{"compound": "LaNbAl₄", "space_group": "#216", "method": "DFT-HSE06", "longitudinal wave velocity of the polycrystalline aggregate [km/s]": 5.537, "polycrystalline shear wave velocity [km/s]": 2.787, "Debye temperature from elastic wave velocities [K]": 348.1}
{"compound": "B2 TiRu", "space_group": "Pm-3m", "method": "MACE-MPA-0 (machine-learned potential)", "longitudinal wave velocity of the polycrystalline aggregate [km/s]": 6.580, "polycrystalline shear wave velocity [km/s]": 3.465, "Debye temperature from elastic wave velocities [K]": 472.3}